Simulation summary

r2SCAN gives orthorhombic ordered Ga0.2Al0.8N (space group Immm) (under 6 GPa pressure) a longest distance from Ga to its first shell of neighbours of 2.068 Å and a change in volume of -2.095 %.
r2SCAN predicts that monoclinic In3Ga3PSb5 (space group Pm) (+1.6% [001] uniaxial strain) has a longest distance from Ga to its first shell of neighbours of 2.697 Å and a mean transverse strain of -0.295 %.